compound	space group	system	functional	result
VMoO5	Cm	-	r2SCAN+U	formation energy per atom -2.10 eV per atom
monoclinic C13H14Cl2CoN2	#11	-	r2SCAN+rVV10	d_NN(H–C) 1.08 angstrom; d_NN(N–C) 1.34 angstrom; distance between nearest carbon atoms 1.38 angstrom; d_NN(N–Co) 2.01 angstrom; d_NN(Co–Cl) 2.24 angstrom
tetragonal AuAlSe2	#84	-	r²SCAN	formation energy per atom -0.64 eV per atom
Ba2Sn	Pnma	(100) surface, ending in Ba over Ba and 2 Sn	r²SCAN	outward relaxation of surface Ba atoms relative to the slab center -0.40 angstrom
orthorhombic Pd4Te	#43	-	r²SCAN	bulk modulus B_0 136 GPa
orthorhombic BaPtZn4	#51	-	r²SCAN	volume-specific absorption cross-section σ_abs/V of a small sphere in H₂O (400–700 nm) 24 μm²/μm³; volume-specific absorption cross-section σ_abs/V of a small sphere in H₂O (700–1350 nm) 5.0 μm²/μm³
cubic SrRhF6	#225	-	r²SCAN	average QTAIM atomic volume of Sr 17.8 Å³; average QTAIM atomic volume of F 16.8 Å³
triclinic Na2S2O8	#2	-	r²SCAN	electron effective mass m* 14.00 m0